With r2SCAN+rVV10, we obtain for FeTiAsSe2 [C2/m] a unit cell volume (Z = 4) of 375.2 Å³.
Calculations on alpha-cristobalite silica [P4_32_12] with MACE-MPA-0+D3(BJ) (machine-learned potential) yield a unit cell volume (12 atoms) of 168.2 Å³.
With r²SCAN, we obtain for ScMgRhPb [F-43m] a volume of the unit cell (Z = 4) of 307.8 Å³.
Calculations on Ti2PtAgAl2 [P-6m2] with r²SCAN yield a cell volume of 95.70 Å³ and a number of formula units Z of 1.
With GGA-PBEsol, we obtain for InAlO3 [Cc] a conventional cell volume (Z = 4) of 301.0 Å³ and a volume per atom of 15.05 Å³.
With r²SCAN, we obtain for AlBAs2 [R3m] a unit cell volume (hexagonal axes) of 219.6 Å³ and a number of formula units Z of 3.
Calculations on Sn6Si5C [P3m1] with DFT-LDA yield a conventional cell volume (12 atoms) of 296.2 Å³ and a volume per atom of 24.69 Å³.
With r2SCANh, we obtain for CuBe3AlSe5 [P1] a volume of the conventional unit cell of 188.3 Å³ and a number of formula units Z of 1.
With GGA-PBEsol, we obtain for orthorhombic perovskite strontium zirconate [Pnma] a conventional cell volume (Z = 4) of 274.3 Å³.
Calculations on Li2FeP2S6 [P312] with PET-OMat-S (machine-learned potential) yield a unit cell volume (11 atoms) of 208.8 Å³.
With GFN1-xTB (tight binding), we obtain for Al4PAs2Sb [I-42m] a cell volume V (16 atoms) of 356.5 Å³.
With r2SCAN+rVV10, we obtain for C16H13ClO2 [P1] a unit cell volume (Z = 2) of 631.7 Å³.
Calculations on RbPtTe [P6_3/mmc] with r²SCAN yield a unit cell volume (6 atoms) of 191.6 Å³.
With r2SCAN+rVV10, we obtain for SrGa2P2 [R-3m] a cell volume (hexagonal axes, Z = 3) of 331.9 Å³ and a volume per atom of 22.13 Å³.
Calculations on Mo5WFe2S8 [P1] with MACE-MPA-0 (machine-learned potential) yield a unit-cell volume of 275.0 Å³ and a number of formula units Z of 1.
With LAK, we obtain for Ti2NbTa2C5 [Imm2] a volume of the unit cell (20 atoms) of 221.0 Å³.
With r²SCAN, we obtain for WFe2Ni [I-4m2] a conventional cell volume of 96.64 Å³, a number of atoms in the cell of 8 and a volume per atom of 12.08 Å³.
Calculations on koutekite (Cu5As2) with r²SCAN yield a unit cell volume (28 atoms) of 376.0 Å³.
With PBE+D3, we obtain for cesium bismuthide (Cs3Bi) [Fm-3m] a volume of the unit cell (16 atoms) of 850.0 Å³.
With r²SCAN, we obtain for Hf4As8O27 [P1] a unit cell volume (Z = 1) of 615.4 Å³.
With r²SCAN, we obtain for Nb5Ru3 [Im-3m] a volume of the unit cell of 259.2 Å³ and a number of formula units Z of 2.
With HSE, we obtain for Ta2O3F4 [P4/m] a volume of the unit cell of 602.6 Å³ and a number of atoms in the cell of 36.
With r²SCAN, we obtain for Ti4Co2Ge5 [Ibam] a cell volume (44 atoms) of 639.3 Å³ and a volume per atom of 14.53 Å³.
Calculations on Sr3Ca3Sc2Ir2O12 [R32] with r²SCAN yield a unit-cell volume (hexagonal axes) of 858.0 Å³ and a number of atoms in the cell of 66.
With GGA-PBE, we obtain for Li2MgAl [F-43m] a unit cell volume of 291.7 Å³ and a number of formula units Z of 4.
Calculations on Sc3BC3 [P4/mmm] with GGA-PBEsol yield a unit cell volume (7 atoms) of 83.73 Å³.
With r2SCAN+rVV10, we obtain for Bi4O5Te [P1] a unit cell volume (20 atoms) of 380.0 Å³.
With r2SCAN+rVV10, we obtain for Y2SnSe5 [C2/m] a conventional cell volume of 464.3 Å³ and a number of atoms in the cell of 16.
With r²SCAN, we obtain for La8CoRhIr2 [P2/m] a cell volume of 394.2 Å³ and a number of formula units Z of 1.
Calculations on V4MoN5 [R-3m] with GGA-PBE yield a unit-cell volume (hexagonal axes) of 271.3 Å³ and a number of atoms in the cell of 30.
Calculations on Na2AgPmBr6 [R3] with r2SCAN+rVV10 yield a volume of the conventional unit cell (hexagonal axes) of 898.2 Å³ and a number of formula units Z of 3.
With r²SCAN, we obtain for PdCd2 [C2/m] a unit cell volume of 217.8 Å³ and a number of formula units Z of 4.